Q: What does SG4 give for Ba2BrCClN2 (Cm, monoclinic)?
A: The cell volume V (Z = 2) is 351.2 Å³.